At the HSE06 + spin-orbit coupling level, holes in Ag3(NO3)2(N3) in Cmc21 shows a Seebeck coefficient at 600 K and a carrier concentration of 1e+18 cm⁻³ of 750 μV/K, a Seebeck coefficient at 600 K and a carrier concentration of 1e+19 cm⁻³ of 551 μV/K, a Seebeck coefficient at 600 K and a carrier concentration of 1e+20 cm⁻³ of 354 μV/K and a Seebeck coefficient at 600 K and a carrier concentration of 1e+21 cm⁻³ of 164 μV/K.
According to HSE06 + spin-orbit coupling, electron carriers in monoclinic Ba₂O₇Si₂Zn in C2/c has a Seebeck coefficient at 600 K and a carrier concentration of 1e+18 cm⁻³ of -473 μV/K, a Seebeck coefficient at 600 K and a carrier concentration of 1e+19 cm⁻³ of -278 μV/K and a Seebeck coefficient at 600 K and a carrier concentration of 1e+20 cm⁻³ of -110 μV/K.
At the r2SCAN + spin-orbit coupling level, hole carriers in orthorhombic As₂CaMgSr in Cmc2₁ shows a Seebeck coefficient at 600 K and a carrier concentration of 1e+18 cm⁻³ of 513 μV/K, a Seebeck coefficient at 600 K and a carrier concentration of 1e+19 cm⁻³ of 318 μV/K, a Seebeck coefficient at 600 K and a carrier concentration of 1e+20 cm⁻³ of 149 μV/K and a Seebeck coefficient at 600 K and a carrier concentration of 1e+21 cm⁻³ of 65 μV/K.
According to HSE06 + spin-orbit coupling, hole carriers in monoclinic Ag₂MgSSe₃Si in Cm has a Seebeck coefficient at 600 K and a carrier concentration of 1e+18 cm⁻³ of 678 μV/K, a Seebeck coefficient at 600 K and a carrier concentration of 1e+19 cm⁻³ of 480 μV/K, a Seebeck coefficient at 600 K and a carrier concentration of 1e+20 cm⁻³ of 286 μV/K and a Seebeck coefficient at 600 K and a carrier concentration of 1e+21 cm⁻³ of 116 μV/K.
According to HSE06 + spin-orbit coupling, holes in Sr2AlSiP in P21/m has a Seebeck coefficient at 600 K and a carrier concentration of 1e+18 cm⁻³ of 512 μV/K, a Seebeck coefficient at 600 K and a carrier concentration of 1e+19 cm⁻³ of 320 μV/K, a Seebeck coefficient at 600 K and a carrier concentration of 1e+20 cm⁻³ of 145 μV/K and a Seebeck coefficient at 600 K and a carrier concentration of 1e+21 cm⁻³ of 41 μV/K.
According to r2SCAN + spin-orbit coupling, electron carriers in triclinic SnSO₄ (tin(II) sulfate) in P1̄ has a Seebeck coefficient at 600 K and a carrier concentration of 1e+18 cm⁻³ of -629 μV/K, a Seebeck coefficient at 600 K and a carrier concentration of 1e+19 cm⁻³ of -432 μV/K, a Seebeck coefficient at 600 K and a carrier concentration of 1e+20 cm⁻³ of -243 μV/K and a Seebeck coefficient at 600 K and a carrier concentration of 1e+21 cm⁻³ of -100 μV/K.
According to HSE06 + spin-orbit coupling, hole carriers in tetragonal GeO₃Ti in I4/m has a Seebeck coefficient at 600 K and a carrier concentration of 1e+18 cm⁻³ of 643 μV/K, a Seebeck coefficient at 600 K and a carrier concentration of 1e+19 cm⁻³ of 446 μV/K, a Seebeck coefficient at 600 K and a carrier concentration of 1e+20 cm⁻³ of 260 μV/K and a Seebeck coefficient at 600 K and a carrier concentration of 1e+21 cm⁻³ of 132 μV/K.
At the r2SCAN + spin-orbit coupling level, holes in Ba3Sn2 in P43212 (remark: The undoped crystal's own electrons and holes change the coefficient by 10 μV/K or more up to 10¹⁹ per cm³ at 600 K and up to 10²⁰ at 900 K, and the second set's often at heavier doping and lower temperature too. Those values, of which some even have their sign reversed, hang on the gap, and on giving electrons and holes the same relaxation time. r2SCAN usually makes a gap too narrow. HSE06 gives these bands a gap of 0.71 eV) shows a Seebeck coefficient at 600 K and a carrier concentration of 1e+19 cm⁻³ of 470 μV/K, a Seebeck coefficient at 600 K and a carrier concentration of 1e+20 cm⁻³ of 326 μV/K and a Seebeck coefficient at 600 K and a carrier concentration of 1e+21 cm⁻³ of 130 μV/K.
According to HSE06 + spin-orbit coupling, hole carriers in tetragonal Ba₄C₂CuLiO₁₀ in I4̄2m has a Seebeck coefficient at 600 K and a carrier concentration of 1e+18 cm⁻³ of 685 μV/K, a Seebeck coefficient at 600 K and a carrier concentration of 1e+19 cm⁻³ of 486 μV/K, a Seebeck coefficient at 600 K and a carrier concentration of 1e+20 cm⁻³ of 288 μV/K and a Seebeck coefficient at 600 K and a carrier concentration of 1e+21 cm⁻³ of 99 μV/K.
At the HSE06 + spin-orbit coupling level, hole carriers in orthorhombic CuIrS₄Sn in Imma shows a Seebeck coefficient at 600 K and a carrier concentration of 1e+18 cm⁻³ of 675 μV/K, a Seebeck coefficient at 600 K and a carrier concentration of 1e+19 cm⁻³ of 477 μV/K, a Seebeck coefficient at 600 K and a carrier concentration of 1e+20 cm⁻³ of 282 μV/K and a Seebeck coefficient at 600 K and a carrier concentration of 1e+21 cm⁻³ of 111 μV/K.
At the r2SCAN + spin-orbit coupling level, holes in tetragonal CsAuBr3 perovskite in I4/mmm (remark: The undoped crystal's own electrons and holes change the coefficient by 10 μV/K or more up to 10¹⁹ per cm³ at 600 K and up to 10¹⁹ at 900 K, and the second set's often at heavier doping and lower temperature too. Those values hang on the gap, and on giving electrons and holes the same relaxation time. r2SCAN usually makes a gap too narrow. HSE06 gives these bands a gap of 0.72 eV) shows a Seebeck coefficient at 600 K and a carrier concentration of 1e+18 cm⁻³ of 126 μV/K, a Seebeck coefficient at 600 K and a carrier concentration of 1e+19 cm⁻³ of 334 μV/K, a Seebeck coefficient at 600 K and a carrier concentration of 1e+20 cm⁻³ of 177 μV/K and a Seebeck coefficient at 600 K and a carrier concentration of 1e+21 cm⁻³ of 53 μV/K.
At the r2SCAN + spin-orbit coupling level, hole carriers in tetragonal In₂SeTe₂ in I4₁md shows a Seebeck coefficient at 600 K and a carrier concentration of 1e+18 cm⁻³ of 587 μV/K, a Seebeck coefficient at 600 K and a carrier concentration of 1e+19 cm⁻³ of 393 μV/K, a Seebeck coefficient at 600 K and a carrier concentration of 1e+20 cm⁻³ of 224 μV/K and a Seebeck coefficient at 600 K and a carrier concentration of 1e+21 cm⁻³ of 96 μV/K.
At the r2SCAN + spin-orbit coupling level, electron carriers in triclinic Al₂Se₃TeZn in P1 shows a Seebeck coefficient at 600 K and a carrier concentration of 1e+18 cm⁻³ of -445 μV/K, a Seebeck coefficient at 600 K and a carrier concentration of 1e+19 cm⁻³ of -258 μV/K and a Seebeck coefficient at 600 K and a carrier concentration of 1e+20 cm⁻³ of -124 μV/K.
According to HSE06 + spin-orbit coupling, electron carriers in orthorhombic Sr₂Ta₂O₇ (strontium pyrotantalate) in Cmcm has a Seebeck coefficient at 600 K and a carrier concentration of 1e+18 cm⁻³ of -590 μV/K, a Seebeck coefficient at 600 K and a carrier concentration of 1e+19 cm⁻³ of -392 μV/K, a Seebeck coefficient at 600 K and a carrier concentration of 1e+20 cm⁻³ of -202 μV/K and a Seebeck coefficient at 600 K and a carrier concentration of 1e+21 cm⁻³ of -74 μV/K.
At the r2SCAN + spin-orbit coupling level, electron carriers in tetragonal AlFGeSr in P4/nmm (remark: The undoped crystal's own electrons and holes change the coefficient by 10 μV/K or more up to 10²⁰ per cm³ at 300 K, up to 10²⁰ at 600 K and up to 10²⁰ at 900 K, and the second set's often at heavier doping and lower temperature too. Those values, of which some even have their sign reversed, hang on the overlap, and on giving electrons and holes the same relaxation time. r2SCAN can close a real gap. HSE06 gives these bands no gap) shows a Seebeck coefficient at 600 K and a carrier concentration of 1e+18 cm⁻³ of 52 μV/K, a Seebeck coefficient at 600 K and a carrier concentration of 1e+19 cm⁻³ of 49 μV/K, a Seebeck coefficient at 600 K and a carrier concentration of 1e+20 cm⁻³ of 13 μV/K and a Seebeck coefficient at 600 K and a carrier concentration of 1e+21 cm⁻³ of -49 μV/K.
According to HSE06 + spin-orbit coupling, electrons in Sr2H3I in P-3m1 has a Seebeck coefficient at 600 K and a carrier concentration of 1e+18 cm⁻³ of -729 μV/K, a Seebeck coefficient at 600 K and a carrier concentration of 1e+19 cm⁻³ of -531 μV/K, a Seebeck coefficient at 600 K and a carrier concentration of 1e+20 cm⁻³ of -334 μV/K and a Seebeck coefficient at 600 K and a carrier concentration of 1e+21 cm⁻³ of -151 μV/K.
According to HSE06 + spin-orbit coupling, hole carriers in trigonal As₂Cd₂Sr in P3̄m1 has a Seebeck coefficient at 600 K and a carrier concentration of 1e+18 cm⁻³ of 512 μV/K, a Seebeck coefficient at 600 K and a carrier concentration of 1e+19 cm⁻³ of 321 μV/K, a Seebeck coefficient at 600 K and a carrier concentration of 1e+20 cm⁻³ of 158 μV/K and a Seebeck coefficient at 600 K and a carrier concentration of 1e+21 cm⁻³ of 63 μV/K.
According to r2SCAN + spin-orbit coupling, holes in BaGeSi3O9 in P-6c2 has a Seebeck coefficient at 600 K and a carrier concentration of 1e+18 cm⁻³ of 760 μV/K, a Seebeck coefficient at 600 K and a carrier concentration of 1e+19 cm⁻³ of 562 μV/K, a Seebeck coefficient at 600 K and a carrier concentration of 1e+20 cm⁻³ of 364 μV/K and a Seebeck coefficient at 600 K and a carrier concentration of 1e+21 cm⁻³ of 170 μV/K.
According to r2SCAN + spin-orbit coupling, electron carriers in monoclinic As₃S₆Sc in P2₁/m (remark: The undoped crystal's own electrons and holes change the coefficient by 10 μV/K or more up to 10¹⁸ per cm³ at 900 K, and the second set's often at heavier doping and lower temperature too. Those values hang on the gap, and on giving electrons and holes the same relaxation time. r2SCAN usually makes a gap too narrow. HSE06 gives these bands a gap of 1.25 eV) has a Seebeck coefficient at 600 K and a carrier concentration of 1e+18 cm⁻³ of -571 μV/K, a Seebeck coefficient at 600 K and a carrier concentration of 1e+19 cm⁻³ of -376 μV/K, a Seebeck coefficient at 600 K and a carrier concentration of 1e+20 cm⁻³ of -184 μV/K and a Seebeck coefficient at 600 K and a carrier concentration of 1e+21 cm⁻³ of -37 μV/K.
According to HSE06 + spin-orbit coupling, electron carriers in elpasolite BiCs₂F₆Na in Fm3̄m has a Seebeck coefficient at 600 K and a carrier concentration of 1e+18 cm⁻³ of -674 μV/K, a Seebeck coefficient at 600 K and a carrier concentration of 1e+19 cm⁻³ of -476 μV/K, a Seebeck coefficient at 600 K and a carrier concentration of 1e+20 cm⁻³ of -281 μV/K and a Seebeck coefficient at 600 K and a carrier concentration of 1e+21 cm⁻³ of -108 μV/K.
According to HSE06 + spin-orbit coupling, hole carriers in scheelite-type rubidium perrhenate (remark: The holes are so heavy that they may hop rather than move in bands, which the calculation assumes) has a Seebeck coefficient at 600 K and a carrier concentration of 1e+18 cm⁻³ of 872 μV/K, a Seebeck coefficient at 600 K and a carrier concentration of 1e+19 cm⁻³ of 674 μV/K, a Seebeck coefficient at 600 K and a carrier concentration of 1e+20 cm⁻³ of 475 μV/K and a Seebeck coefficient at 600 K and a carrier concentration of 1e+21 cm⁻³ of 278 μV/K.
According to r2SCAN + spin-orbit coupling, electrons in hexagonal Ge2Sb2Te5 in P-3m1 (remark: The undoped crystal's own electrons and holes change the coefficient by 10 μV/K or more up to 10¹⁹ per cm³ at 300 K, up to 10²⁰ at 600 K and up to 10²¹ at 900 K, and the second set's often at heavier doping and lower temperature too. Those values, of which some even have their sign reversed, hang on the gap, and on giving electrons and holes the same relaxation time. r2SCAN usually makes a gap too narrow. HSE06 gives these bands a gap of 0.09 eV) has a Seebeck coefficient at 600 K and a carrier concentration of 1e+18 cm⁻³ of 16 μV/K, a Seebeck coefficient at 600 K and a carrier concentration of 1e+19 cm⁻³ of 1 μV/K, a Seebeck coefficient at 600 K and a carrier concentration of 1e+20 cm⁻³ of -116 μV/K and a Seebeck coefficient at 600 K and a carrier concentration of 1e+21 cm⁻³ of -78 μV/K.
According to r2SCAN + spin-orbit coupling, holes in Sb8Se3S9 in P-1 (remark: The undoped crystal's own electrons and holes change the coefficient by 10 μV/K or more up to 10¹⁸ per cm³ at 900 K, and the second set's often at heavier doping and lower temperature too. Those values hang on the gap, and on giving electrons and holes the same relaxation time. r2SCAN usually makes a gap too narrow. In the DFT code and without spin-orbit coupling, HSE06 gives these bands a gap of 1.68 eV) has a Seebeck coefficient at 600 K and a carrier concentration of 1e+18 cm⁻³ of 673 μV/K, a Seebeck coefficient at 600 K and a carrier concentration of 1e+19 cm⁻³ of 475 μV/K, a Seebeck coefficient at 600 K and a carrier concentration of 1e+20 cm⁻³ of 280 μV/K and a Seebeck coefficient at 600 K and a carrier concentration of 1e+21 cm⁻³ of 106 μV/K.
According to r2SCAN + spin-orbit coupling, electron carriers in tetragonal Li₂SnF₆ (lithium hexafluorostannate) in P4₂/mnm has a Seebeck coefficient at 600 K and a carrier concentration of 1e+18 cm⁻³ of -554 μV/K, a Seebeck coefficient at 600 K and a carrier concentration of 1e+19 cm⁻³ of -357 μV/K, a Seebeck coefficient at 600 K and a carrier concentration of 1e+20 cm⁻³ of -172 μV/K and a Seebeck coefficient at 600 K and a carrier concentration of 1e+21 cm⁻³ of -45 μV/K.
At the r2SCAN + spin-orbit coupling level, electron carriers in tetragonal Pt₄S₃Se in P4̄m2 (remark: The undoped crystal's own electrons and holes change the coefficient by 10 μV/K or more up to 10¹⁸ per cm³ at 600 K and up to 10¹⁹ at 900 K, and the second set's often at heavier doping and lower temperature too. Those values hang on the gap, and on giving electrons and holes the same relaxation time. r2SCAN usually makes a gap too narrow. HSE06 gives these bands a gap of 1.44 eV) shows a Seebeck coefficient at 600 K and a carrier concentration of 1e+18 cm⁻³ of -324 μV/K, a Seebeck coefficient at 600 K and a carrier concentration of 1e+19 cm⁻³ of -407 μV/K, a Seebeck coefficient at 600 K and a carrier concentration of 1e+20 cm⁻³ of -224 μV/K and a Seebeck coefficient at 600 K and a carrier concentration of 1e+21 cm⁻³ of -94 μV/K.
At the HSE06 + spin-orbit coupling level, electron carriers in cubic SrGeF₆ (strontium hexafluorogermanate) in Fm3̄m shows a Seebeck coefficient at 600 K and a carrier concentration of 1e+18 cm⁻³ of -521 μV/K, a Seebeck coefficient at 600 K and a carrier concentration of 1e+19 cm⁻³ of -324 μV/K and a Seebeck coefficient at 600 K and a carrier concentration of 1e+20 cm⁻³ of -144 μV/K.
At the HSE06 + spin-orbit coupling level, electron carriers in chalcopyrite AlAs₂In in I4̄2d shows a Seebeck coefficient at 600 K and a carrier concentration of 1e+18 cm⁻³ of -285 μV/K, a Seebeck coefficient at 600 K and a carrier concentration of 1e+19 cm⁻³ of -120 μV/K and a Seebeck coefficient at 600 K and a carrier concentration of 1e+20 cm⁻³ of -105 μV/K.
At the HSE06 + spin-orbit coupling level, hole carriers in tetragonal CuGaTe₄Zn₂ in I4̄2m shows a Seebeck coefficient at 600 K and a carrier concentration of 1e+18 cm⁻³ of 537 μV/K, a Seebeck coefficient at 600 K and a carrier concentration of 1e+19 cm⁻³ of 341 μV/K, a Seebeck coefficient at 600 K and a carrier concentration of 1e+20 cm⁻³ of 162 μV/K and a Seebeck coefficient at 600 K and a carrier concentration of 1e+21 cm⁻³ of 56 μV/K.
At the r2SCAN + spin-orbit coupling level, hole carriers in orthorhombic SrSc₂O₄ (strontium scandate) in Cmcm shows a Seebeck coefficient at 600 K and a carrier concentration of 1e+18 cm⁻³ of 812 μV/K, a Seebeck coefficient at 600 K and a carrier concentration of 1e+19 cm⁻³ of 614 μV/K, a Seebeck coefficient at 600 K and a carrier concentration of 1e+20 cm⁻³ of 416 μV/K and a Seebeck coefficient at 600 K and a carrier concentration of 1e+21 cm⁻³ of 224 μV/K.
According to r2SCAN + spin-orbit coupling, hole carriers in monoclinic Ga₄O₁₅Sr₆Y₂ in C2 (remark: The holes are so heavy that they may hop rather than move in bands, which the calculation assumes) has a Seebeck coefficient at 600 K and a carrier concentration of 1e+18 cm⁻³ of 826 μV/K, a Seebeck coefficient at 600 K and a carrier concentration of 1e+19 cm⁻³ of 628 μV/K, a Seebeck coefficient at 600 K and a carrier concentration of 1e+20 cm⁻³ of 430 μV/K and a Seebeck coefficient at 600 K and a carrier concentration of 1e+21 cm⁻³ of 234 μV/K.
According to r2SCAN + spin-orbit coupling, hole carriers in beta-tellurium(IV) oxide in Pbca has a Seebeck coefficient at 600 K and a carrier concentration of 1e+18 cm⁻³ of 606 μV/K, a Seebeck coefficient at 600 K and a carrier concentration of 1e+19 cm⁻³ of 408 μV/K, a Seebeck coefficient at 600 K and a carrier concentration of 1e+20 cm⁻³ of 217 μV/K and a Seebeck coefficient at 600 K and a carrier concentration of 1e+21 cm⁻³ of 69 μV/K.
At the HSE06 + spin-orbit coupling level, hole carriers in rhombohedral Ag₂O₆TeTi in R3 shows a Seebeck coefficient at 600 K and a carrier concentration of 1e+18 cm⁻³ of 823 μV/K, a Seebeck coefficient at 600 K and a carrier concentration of 1e+19 cm⁻³ of 625 μV/K, a Seebeck coefficient at 600 K and a carrier concentration of 1e+20 cm⁻³ of 426 μV/K and a Seebeck coefficient at 600 K and a carrier concentration of 1e+21 cm⁻³ of 228 μV/K.